Computed values

DFT (PBEsol) run on trigonal Lu3ThSn2C2 in P3m1 finished: magnetic moment = 0.00 μB/formula unit
r2SCAN+rVV10 run on tetragonal Li2Ti2NbF15 in I4/m finished: magnetic moment = 0.00 μB/formula unit
DFT (r2SCAN) run on AuGeTeO6 in C2 finished: magnetic moment = 0.00 μB/formula unit
DFT (r2SCAN) run on rhombohedral YSc2S in R3m finished: magnetic moment = 1.03 μB/formula unit
rev-vdW-DF2 run on rhombohedral Ge5Te6 in R-3m finished: magnetic moment = 0.00 μB/formula unit
DFT (r2SCAN) run on hexagonal GaN (gallium mononitride) in P6_3cm finished: magnetic moment = 0.00 μB/formula unit
DFT (r2SCAN) run on monoclinic ScHf5N5 in C2/m finished: magnetic moment = 0.00 μB/formula unit
DFT-LDA run on cubic CoFe2O4 (cobalt ferrite) in Fd-3m finished: magnetic moment = 5.00 μB/formula unit
r2SCAN+rVV10 run on cubic La2OsZn in Fm-3m finished: magnetic moment = 0.00 μB/formula unit
optB86b-vdW run on tetragonal Cu2MnSnTe4 in I-42m (remark: other calculations of this phase find no net moment) finished: magnetic moment = 4.51 μB/formula unit
r2SCAN+U run on monoclinic Tl2NiGeO5 in P2/m (remark: the magnetic order is undecided) finished: magnetic moment = 0.00 μB/formula unit
r2SCAN+U run on tetragonal Na2CuFeO4 in I-4 finished: magnetic moment = 0.00 μB/formula unit